Computed values

Compound; Space group; Functional; Remark; Net magnetic moment [μB/formula unit]
SrLaPt; Pnma, #62; r2SCAN; -; 0.00
SrCoPdO₆; P3̄1c, #163; HSE06; another spin order may be lower; 3.00
Cu2FeSSe2; P3m1; PBEsol; another spin order may be lower; 1.78
Ti4CrC5; R-3m; PBE; doubtful; 0.26
Ca₈ZnSn₂; C2/m, #12; r2SCAN; -; 1.09
EuY₂Cu₂Al₇; R3̄m, #166; r2SCAN; -; 0.00
Rb2CdSiTe4; I-42m; r²SCAN+rVV10; -; 0.00
SrBiCoSbO₆; Ama2, #40; r²SCAN+U; -; 0.00
Ni8Si; I4/mmm; PBEsol; -; 2.45
AuTeBr₇; P1̄, #2; r²SCAN+D4; -; 0.00
HgTe; Pnma, #62; r2SCAN; -; 0.00
Cu₂ZnSiSe₂S₂; C2, #5; r2SCAN; -; 0.00
UB4; P4/mbm; optB88-vdW; -; 0.00
TlCu2VS4; I-4; r2SCAN; -; 0.00
CrPd₃Rh₅; Imm2, #44; r²SCAN+rVV10; "doubtful; another spin order may be lower"; 0.95
MnFeNi2B2; P-42m; PBEsol; the magnetic order is undecided; 0.00